DFT (r2SCAN) predicts that Mg2PdZn3 (R-3m, rhombohedral) has a cell volume V (hexagonal axes, Z = 3) of 287.1 Å³.

hybrid DFT (HSE06) gives Ti6C (Cmmm, orthorhombic) a cell volume V of 216.8 Å³ and a number of atoms in the cell of 14.

hybrid DFT (HSE06) gives pyrochlore Lu2Ti2O7 (Fd-3m, cubic) a cell volume V (Z = 8) of 997.9 Å³ and a volume per atom of 11.34 Å³.

r²SCAN+U predicts that Li5Ni3Ti2O10 (P-1) has a cell volume V (Z = 1) of 176.2 Å³.

BEEF-vdW predicts that Li2SnGeS4 (Cm) has a cell volume V of 353.5 Å³ and a number of formula units Z of 2.

Stillinger-Weber (force field) gives CdZnS2 (P-4m2) a cell volume V (8 atoms) of 177.2 Å³ and a volume per atom of 22.15 Å³.

DFT-PBEsol predicts that ZrTiAu (I4mm, tetragonal) has a cell volume V (Z = 2) of 111.0 Å³.

DFT-PBEsol gives CdMg5Te6 (P3m1, trigonal) a cell volume V of 402.5 Å³ and a number of atoms in the cell of 12.

EAM (force field) predicts that WCu5 (P6322, hexagonal) has a cell volume V of 150.0 Å³, a number of atoms in the cell of 12 and a volume per atom of 12.50 Å³.

rSCAN gives Mg2HfTiO6 (R3, rhombohedral) a cell volume V (hexagonal axes, 30 atoms) of 319.3 Å³.

DFT-PBEsol gives GaSc3O6 (R3) a cell volume V (hexagonal axes) of 331.6 Å³ and a number of atoms in the cell of 30.

DFT (r2SCAN) predicts that Mn8Ge2B3 (Pmmn, orthorhombic) has a cell volume V of 300.0 Å³ and a number of formula units Z of 2.

DFT (r2SCAN) gives HfTiRu2 (Fm-3m) a cell volume V of 250.7 Å³ and a number of formula units Z of 4.

BLYP predicts that Gd(NO3)(OH)2 (P21, monoclinic) has a cell volume V of 200.5 Å³ and a number of formula units Z of 2.

DFT-PBE gives Na2Cr2SiO6 (Cm, monoclinic) a cell volume V of 237.8 Å³, a number of atoms in the cell of 22 and a volume per atom of 10.81 Å³.

GFN1-xTB (tight binding) predicts that B4N3Sb (P3m1, trigonal) has a cell volume V (Z = 1) of 71.48 Å³.